[r²SCAN with HSE06 band edges] orthorhombic CaGe₂O₅, Ca-on-Ge antisite defect, 4h site at (0.11, 0.65, 0.5) (remark: further charges may be stable): PL band width W(300 K) for electron capture by the -1 state = 0.73 eV
[r²SCAN with HSE06 band edges] orthorhombic SrCaZnP₂ (Cmc2₁, No. 36), substitutional Cr on the Zn site: luminescence band width at 300 K for capture of a hole by the defect with charge -1 = 0.30 eV
[r²SCAN+rVV10 with HSE06 band edges] dehydroxylated pyrophyllite (Al₂Si₄O₁₁), substitutional P on the Si site, Wyckoff site 2i, x = 0.23, y = 0.51, z = 0.7: luminescence band width at 300 K for capture of a hole by the defect with charge -1 = 0.93 eV
[r²SCAN with HSE06 band edges] diopside (calcium magnesium metasilicate) (C2/c, No. 15), substitutional Al on the Si site: PL band width W(300 K) for electron capture by the 0 state = 0.76 eV
[r²SCAN with HSE06 band edges] orthorhombic aluminum tetraoxycarbide (Cmc2₁, No. 36), interstitial C: luminescence band width at 300 K for capture of a hole by the defect with charge 0 = 0.83 eV
[r²SCAN with HSE06 band edges] orthorhombic Sn₃GeO₈ (Immm, No. 71), substitutional N on the O site, 4h site at (0, 0.2, 0.5): luminescence band width at 300 K for capture of a hole by the defect with charge -1 = 0.62 eV
[r²SCAN with HSE06 band edges] Bi3SbO7 (P-1), W on Sb's site, site 1a at 0 0 0: luminescence band width at 300 K for capture of a hole by the defect with charge 0 = 0.57 eV
[r²SCAN+rVV10 with HSE06 band edges] orthorhombic K₃NbSe₄ (Pnma, No. 62), substitutional Ba on the K site, on the 8d position, fractional coordinates 0.06, 0.55, 0.29 (remark: further charges may be stable): luminescence band width at 300 K for capture of a hole by the defect with charge 0 = 0.35 eV